Simulation summary

SrSbTeO6 in P-31c was studied in r2SCAN meta-GGA, where its E above hull equals 128 meV/atom, its cohesive energy equals 4.38 eV per atom, its density equals 5.30 g/cm³ and its SOC-corrected formation energy equals -1.738 eV per atom.